| formula | space group | method | r2SCAN saturation magnetization μ_0M_s [T] |
|---|---|---|---|
| WFe3 | Cmcm | DFT (r2SCAN) | 1.41 |